Simulation summary

r2SCAN+U run on Li2Fe2MoO5 (P-1, triclinic) finished: density = 5.18 g/cm³
r2SCAN+rVV10 run on NaFe2F6 (Cm, monoclinic) finished: density = 3.61 g/cm³, cohesive energy Ec = 4.47 eV atom⁻¹, density of states at the Fermi level = 0.334 per eV per atom
DFT-r2SCAN run on Mn6FeIr2Ga (I41md) finished: density = 10.21 g/cm³, energy relative to the most stable decomposition products = 35 meV per atom, cohesive energy Ec = 4.41 eV atom⁻¹, density of states at the Fermi level = 0.53 per eV per atom
DFT-r2SCAN run on KTaO2(TeO3) (C2/m, monoclinic) finished: density = 5.31 g/cm³, energy relative to the most stable decomposition products = 37 meV per atom, cohesive energy Ec = 5.35 eV atom⁻¹
DFT-r2SCAN run on FeAsSe (Pmn21, orthorhombic) finished: density = 7.14 g/cm³, cohesive energy Ec = 3.59 eV atom⁻¹, density of states at the Fermi level = 0.09 per eV per atom; vs measured: FeAsSe (arsenopyrite type, P21/c): density 7.24 g/cm³ (298 K, X-ray density)
DFT-r2SCAN run on Sm2Ta2O7Cl2 (C2/m, monoclinic) finished: density = 7.46 g/cm³, energy relative to the most stable decomposition products = -15 meV per atom
DFT-r2SCAN run on MgTiOsSn (F-43m, cubic) finished: density = 9.58 g/cm³, energy relative to the most stable decomposition products = 252 meV per atom, cohesive energy Ec = 4.69 eV atom⁻¹
DFT-r2SCAN run on Cu2AsP3 (P-1) finished: density = 4.87 g/cm³, energy relative to the most stable decomposition products = 32 meV per atom, cohesive energy Ec = 3.57 eV atom⁻¹
r2SCAN+rVV10 run on Ge(NH2)2 (P21, monoclinic) finished: density = 2.61 g/cm³, energy relative to the most stable decomposition products = 83 meV per atom, cohesive energy Ec = 3.52 eV atom⁻¹
r2SCAN+U run on Ba2CoMnO6 (Cmc21, orthorhombic) finished: density = 6.37 g/cm³, energy relative to the most stable decomposition products = 54 meV per atom
DFT-PBEsol run on ScAl3N4 (P3m1, trigonal) finished: density = 3.325 g/cm³, ⟨dNN⟩ = 1.916 Å, a-axis length = 3.199 Å, c = 10.25 Å, average distance from the Sc site to its 4 nearest neighbors = 2.036 Å
DFT-r2SCAN run on Fe2OCl4 (C2/m, monoclinic) finished: density = 2.86 g/cm³, energy relative to the most stable decomposition products = 27 meV per atom, cohesive energy Ec = 3.69 eV atom⁻¹